| Formula | Symmetry | Method | Elastic constant C44 [GPa] | Poisson's ratio (Hill average) | Longitudinal speed of sound in a polycrystal [km/s] | Transverse speed of sound in a polycrystal [km/s] | Elastic Debye temperature [K] |
|---|---|---|---|---|---|---|---|
| BaPdPO6 | P312 | PBEsol | 37.54 | 0.322 | 5.881 | 3.014 | 423.6 |